DFT results

AgCd2AlTe4 (space group I-4)
functional: r2SCAN
cell volume V: 526.7 Å³
number of formula units Z: 2
volume per atom: 32.92 Å³

BiCuSO (space group P4/nmm)
functional: LDA
conventional cell volume: 122.1 Å³
number of formula units Z: 2

WGeSi (space group I4mm)
functional: PBEsol
unit cell volume: 85.01 Å³
number of formula units Z: 2
volume per atom: 14.17 Å³

MgCdSe2 (space group Amm2)
functional: PET-OMat-S (machine-learned potential)
unit-cell volume: 908.2 Å³
number of formula units Z: 8

Ag5Cu4 (space group I4/mmm)
functional: PET-OMat-S (machine-learned potential)
conventional cell volume (18 atoms): 272.7 Å³
volume per atom: 15.15 Å³

Ag2Cu3InSn2 (space group Pm)
functional: PBE
conventional cell volume (Z = 1): 149.2 Å³

L12 Ag3Au
functional: PBE
unit-cell volume: 71.17 Å³
number of formula units Z: 1

FeCoSi4 (space group I422)
functional: PBEsol
unit cell volume: 142.6 Å³
number of formula units Z: 2

MnVO2 (space group R-3m)
functional: r2SCAN
unit cell volume (hexagonal axes): 122.5 Å³
number of formula units Z: 3

GdPdAs (space group Pnma)
functional: r2SCAN
volume of the conventional unit cell: 235.8 Å³
number of atoms in the cell: 12
volume per atom: 19.65 Å³

Ba2ZnTeO6 (space group Fm-3m)
functional: HSE06
volume of the conventional unit cell: 540.0 Å³
number of atoms in the cell: 40

ErNiAl2 (space group Cmcm)
functional: r2SCAN
unit cell volume (16 atoms): 275.4 Å³
volume per atom: 17.21 Å³

MgCdS2 (space group I-42d)
functional: HSEsol
volume of the unit cell: 374.6 Å³
number of atoms in the cell: 16
volume per atom: 23.41 Å³

Ca2NiAuIn4 (space group Amm2)
functional: HSE06
unit cell volume (Z = 2): 364.2 Å³

Ag2RhO2F (space group P-3m1)
functional: PBEsol
volume of the unit cell: 74.62 Å³
number of atoms in the cell: 6

Sc2Te3 (space group R-3m)
functional: r2SCAN+rVV10
unit cell volume (hexagonal axes): 449.4 Å³
number of formula units Z: 3

TiZrZn2 (space group Fm-3m)
functional: LDA
conventional cell volume: 251.7 Å³
number of formula units Z: 4

HfCo2Ni2Ga3 (space group P-4m2)
functional: LDA
volume of the unit cell (8 atoms): 98.02 Å³

Ti2Sb2O (space group P4/mmm)
functional: r2SCAN
unit cell volume (5 atoms): 111.0 Å³

SnPb2O4 (space group P1)
functional: r2SCAN+rVV10
cell volume (14 atoms): 246.3 Å³
volume per atom: 17.59 Å³

MgZr6Al (space group P4/mmm)
functional: PBEsol
unit cell volume: 167.4 Å³
number of formula units Z: 1

HoFe2Sn2 (space group I4/mmm)
functional: MACE-MPA-0 (machine-learned potential)
cell volume (Z = 2): 197.2 Å³

thallium nitrite (space group Cmc21)
functional: PBEsol
unit-cell volume: 284.0 Å³
number of atoms in the cell: 16

In5P3As2 (space group R3m)
functional: PBE
unit cell volume (hexagonal axes): 830.6 Å³
number of formula units Z: 3

tricopper arsenide (space group Pmmn)
functional: r2SCAN
unit cell volume (Z = 2): 102.6 Å³

BaHgSb2 (space group P4/nmm)
functional: PBEsol
volume of the conventional unit cell: 243.1 Å³
number of atoms in the cell: 8

Sc2Zr2Ge3Se (space group Cmcm)
functional: r2SCAN
unit-cell volume (Z = 4): 616.6 Å³
volume per atom: 19.27 Å³

ZnHgSeTe (space group P3m1)
functional: PET-MAD-S 1.6 (machine-learned potential)
cell volume V (12 atoms): 347.3 Å³

Pd2SnBi2 (space group Pnnm)
functional: r2SCAN+rVV10
volume of the unit cell: 460.0 Å³
number of formula units Z: 4

Cs2PbSnI5Br (space group Pmmm)
functional: revPBE+D3(BJ)
unit cell volume (Z = 1): 467.7 Å³

CuGaAl2 (space group Cmcm)
functional: HSE06
conventional cell volume (Z = 4): 255.1 Å³
volume per atom: 15.94 Å³

silicon disulfide (space group C2)
functional: PBEsol
volume of the conventional unit cell (24 atoms): 614.9 Å³
volume per atom: 25.62 Å³